DFT results

Within r²SCAN+rVV10, orthorhombic Sr3GaP3 (space group Cmce, No. 64) is found to have a number of electrons in occupied 4s states per Ga atom of 1.0, an occupied Ga 4s band center relative to the valence band maximum of -7.29 eV, a number of electrons in occupied 4p states per Ga atom of 2.0, a number of electrons in occupied 3p states per P atom of 4.5 and an occupied P 3p band center relative to the valence band maximum of -1.50 eV.
Within r²SCAN, orthorhombic K2TlNbO4 (space group Fmm2, No. 42) is found to have a number of electrons in occupied 3p states per K atom of 6.0, an occupied K 3p band center relative to the valence band maximum of -12.27 eV, a number of electrons in occupied 6s states per Tl atom of 1.8, an occupied Tl 6s band center relative to the valence band maximum of -3.71 eV, a number of electrons in occupied 6p states per Tl atom of 0.6 and an occupied Tl 6p band center relative to the valence band maximum of -2.22 eV.
Within r²SCAN, tetragonal CsAgC2 (space group P42/mmc, No. 131) is found to have a number of electrons in occupied 5p states per Cs atom of 6.0, an occupied Cs 5p band center relative to the valence band maximum of -7.41 eV, a number of electrons in occupied 4d states per Ag atom of 9.7, an occupied Ag 4d band center relative to the valence band maximum of -2.70 eV, a number of electrons in occupied 2p states per C atom of 3.3 and an occupied C 2p band center relative to the valence band maximum of -2.02 eV.
Within r²SCAN, monoclinic CrRuIr4 (space group C2/m, No. 12) is found to have a number of electrons in occupied 3d states per Cr atom of 5.0, a centre of gravity of the occupied Cr 3d states with respect to the Fermi energy of -2.30 eV, a number of electrons in occupied 4d states per Ru atom of 7.2, a centre of gravity of the occupied Ru 4d states with respect to the Fermi energy of -3.20 eV, a number of electrons in occupied 5d states per Ir atom of 7.8 and a centre of gravity of the occupied Ir 5d states with respect to the Fermi energy of -3.78 eV.
Within r²SCAN+U, trigonal K2Mn(PO4)2 (space group P-3, No. 147) is found to have a number of electrons in occupied 2p states per O atom of 5.0 and an occupied O 2p band center relative to the valence band maximum of -2.51 eV.
orthorhombic La6Pt2Sn (space group Immm, No. 71) was studied in r²SCAN, where its number of electrons in occupied 5s states per Sn atom equals 1.4, its centre of gravity of the occupied Sn 5s states with respect to the Fermi energy equals -7.26 eV, its number of electrons in occupied 5p states per Sn atom equals 2.9 and its centre of gravity of the occupied Sn 5p states with respect to the Fermi energy equals -1.89 eV.
monoclinic Eu2V2O7 (space group C2/m, No. 12) was studied in r²SCAN, where its number of electrons in occupied 5d states per Eu atom equals 0.9, its centre of gravity of the occupied Eu 5d states with respect to the Fermi energy equals -5.55 eV, its number of electrons in occupied 4f states per Eu atom equals 6.7, its centre of gravity of the occupied Eu 4f states with respect to the Fermi energy equals -0.31 eV, its number of electrons in occupied 3d states per V atom equals 3.0 and its centre of gravity of the occupied V 3d states with respect to the Fermi energy equals -5.98 eV.
Within r²SCAN, rhombohedral Ag2Hf3OF12 (space group R-3m, No. 166) is found to have a number of electrons in occupied 2p states per F atom of 5.6 and an occupied F 2p band center relative to the valence band maximum of -4.22 eV.
Within r²SCAN+rVV10, monoclinic Fr5USe5 (space group C2/m, No. 12) is found to have a number of electrons in occupied 6d states per U atom of 2.6, a number of electrons in occupied 5f states per U atom of 2.8, an occupied U 5f band center relative to the valence band maximum of -0.64 eV, a number of electrons in occupied 4p states per Se atom of 4.9 and an occupied Se 4p band center relative to the valence band maximum of -1.22 eV.
Within r²SCAN, monoclinic Mg6RhAu3 (space group P21/m, No. 11) is found to have a number of electrons in occupied 4d states per Rh atom of 9.0, a centre of gravity of the occupied Rh 4d states with respect to the Fermi energy of -2.03 eV, a number of electrons in occupied 5d states per Au atom of 9.8 and a centre of gravity of the occupied Au 5d states with respect to the Fermi energy of -5.12 eV.
Within r²SCAN, NaRu2O4 (space group Pnma) is found to have a number of electrons in occupied 4d states per Ru atom of 6.1, a centre of gravity of the occupied Ru 4d states with respect to the Fermi energy of -3.33 eV, a number of electrons in occupied 2p states per O atom of 4.9 and a centre of gravity of the occupied O 2p states with respect to the Fermi energy of -5.31 eV.
monoclinic Tl2PuSnSe4 (space group P2/m, No. 10) was studied in r²SCAN+rVV10, where its number of electrons in occupied 6s states per Tl atom equals 1.9, its centre of gravity of the occupied Tl 6s states with respect to the Fermi energy equals -4.85 eV, its number of electrons in occupied 6p states per Tl atom equals 1.0, its number of electrons in occupied 6d states per Pu atom equals 2.2, its number of electrons in occupied 5f states per Pu atom equals 5.2 and its centre of gravity of the occupied Pu 5f states with respect to the Fermi energy equals -1.57 eV.